First-principles data

With r2SCAN, we obtain for phenacite-type germanium nitride a cell volume V (14 atoms) of 172.6 Å³. With PBEsol, we obtain for MoIrCo$_3$Ni$_3$ (P$\bar{4}$m2) a unit cell volume (Z = 1) of 90.49 Å³ and a volume per atom of 11.31 Å³. With CHGNet 0.3.0 (machine-learned potential), we obtain for NbRh (P4/mmm) a unit cell volume of 32.23 Å³ and a number of formula units Z of 1. With r2SCAN+rVV10, we obtain for RbK2TbV2O8 (P-3m1) a conventional cell volume of 229.7 Å³, a number of formula units Z of 1 and a volume per atom of 16.41 Å³. With PBEsol, we obtain for Ba$_2$GeSiN$_4$ (I$\bar{4}$) a unit cell volume of 239.2 Å³ and a number of formula units Z of 2. Calculations on Zr4AlAsN2 (P-6m2) with PET-MAD-S 1.6 (machine-learned potential) yield a unit cell volume (8 atoms) of 129.3 Å³. With PBEsol, we obtain for CdMg$_4$S$_2$Se$_3$ (Imm2) a cell volume (20 atoms) of 501.1 Å³. Calculations on Ir$_2$PtNiSi$_4$ (Pm) with LDA yield a cell volume of 109.4 Å³ and a number of formula units Z of 1.